Computed values

MoP2 (molybdenum diphosphide) (Cmc2_1), uniaxially strained by +0.75% along [100] by HSE06 → average volume per atom 14 Å³/atom
C14H26Cl4Hg2N2O4P2S2 (P-1) by r²SCAN+rVV10 → average volume per atom 11 Å³/atom
TaZrCN (P4/nmm) by r2SCAN → average volume per atom 12 Å³/atom
BaMg2AgAu4 (R-3m) by r2SCAN → average volume per atom 22 Å³/atom